Computed values

Q: What does drift-diffusion with the PBEsol/HSE06 barrier give for TiN on 2.75 nm HfO2 and 0.4 nm SiO2, cap plane with 2 Al, oxygen plane with 3 vacant, contact plane with 4 vacant?
A: The gate voltage at threshold is 0.912 V and the number of channel carriers per unit area is 0.000245 10¹²/cm².